V$_3$NP (I4/mcm)
functional: MACE-MPA-0 (machine-learned potential)
cell volume (Z = 4): 233.0 Å³

Ag$_2$W$_2$O$_7$ (P-1)
functional: r2SCAN
conventional cell volume: 300.5 Å³
number of atoms in the cell: 22

Mg$_4$CuS$_5$ (Immm)
functional: PBEsol
volume of the unit cell (20 atoms): 334.2 Å³

TaTi$_2$Mo$_{13}$ (P4/mmm)
functional: HSE06
unit cell volume: 248.2 Å³
number of formula units Z: 1

tetragonal BiOBr (P4/nmm)
functional: r2SCAN+D3(BJ)
cell volume V (6 atoms): 125.9 Å³
volume per atom: 20.98 Å³

MgCdZnHgS4 (Pmm2)
functional: AM05
unit-cell volume: 185.0 Å³
number of atoms in the cell: 8

NbMn$_2$Co$_3$B$_3$ (Pmma)
functional: r2SCAN
cell volume (Z = 2): 179.8 Å³

Cd$_4$PbS$_4$Se (R3m)
functional: r2SCAN
cell volume V (hexagonal axes): 835.3 Å³
number of formula units Z: 3

Ca$_2$NbSnO$_6$ (Pmm2)
functional: SevenNet-l3i5 (machine-learned potential)
volume of the unit cell: 138.5 Å³
number of atoms in the cell: 10

YbAu$_2$ (Imma)
functional: r2SCAN+rVV10
unit cell volume: 254.9 Å³
number of atoms in the cell: 12

ordered Ta$_{0.75}$Nb$_{0.25}$Ge (Pmmm)
functional: PET-OMat-S (machine-learned potential)
cell volume (8 atoms): 146.4 Å³

Tb3MnNi3 (P21/m)
functional: PBE
unit-cell volume: 266.7 Å³
number of atoms in the cell: 14
volume per atom: 19.05 Å³

beta-MgCl2 (P-3m1)
functional: r2SCAN+rVV10
unit cell volume: 66.24 Å³
number of atoms in the cell: 3

NaCd4Bi3 (P4/mmm)
functional: PBEsol
cell volume: 235.7 Å³
number of atoms in the cell: 8
volume per atom: 29.47 Å³

Zr$_4$C$_2$ON (R-3m)
functional: r2SCAN
cell volume (hexagonal axes, Z = 3): 302.6 Å³

Ti$_2$Pt$_3$Ag (Pbcm)
functional: r2SCAN
unit cell volume (Z = 12): 1138 Å³

Zn$_6$S$_5$Te (R3)
functional: WC
unit-cell volume (hexagonal axes): 755.3 Å³
number of atoms in the cell: 36

Ga$_3$LuO$_6$ (R3)
functional: SevenNet-l3i5 (machine-learned potential)
unit cell volume (hexagonal axes, 30 atoms): 327.2 Å³

Ba$_3$Sn$_2$O$_5$(OH)$_4$ (C2)
functional: r2SCAN+rVV10
unit cell volume: 431.3 Å³
number of atoms in the cell: 36

SrCdZn$_2$Sn (Imm2)
functional: PBEsol
volume of the unit cell (Z = 2): 229.2 Å³

ScCsGeS3 (P2_1/m, No. 11)
functional: r2SCAN+rVV10
conventional cell volume: 321.5 Å³
number of formula units Z: 2

K$_2$Sc$_2$O$_2$TeS (Pmm2)
functional: PBEsol
conventional cell volume (8 atoms): 202.1 Å³

Al4TeSeS2 (R3m, No. 160)
functional: r2SCAN+D3(BJ)
cell volume (hexagonal axes): 594.3 Å³
number of formula units Z: 3

Ba$_3$ZrTi$_2$O$_9$ (P4/mmm)
functional: PBEsol
volume of the unit cell (15 atoms): 199.8 Å³

HfV$_2$Ni$_4$As$_4$ (Pm)
functional: r2SCAN
volume of the unit cell: 160.5 Å³
number of formula units Z: 1
volume per atom: 14.59 Å³

WNi$_{12}$Sn$_2$Te$_2$ (Amm2)
functional: PBEsol
unit-cell volume (Z = 4): 944.5 Å³
volume per atom: 13.89 Å³

CaNb$_6$Ga (Cmcm)
functional: r2SCAN
volume of the conventional unit cell (Z = 20): 3226 Å³

Zn$_2$AlP$_5$ (I-4)
functional: LAK
unit cell volume (Z = 2): 316.5 Å³
volume per atom: 19.78 Å³

beta-SrNH
functional: r2SCAN
cell volume V (Z = 4): 166.4 Å³

Ba2Y2Ag2S2Te3Se (Cm)
functional: PBEsol
cell volume V: 652.3 Å³
number of atoms in the cell: 24
volume per atom: 27.18 Å³

Ba2ZrTiO6 (Fm-3m)
functional: rigid-ion Morse (force field)
cell volume V: 548.4 Å³
number of formula units Z: 4

rock salt CaTe
functional: PBE
unit cell volume: 261.5 Å³
number of atoms in the cell: 8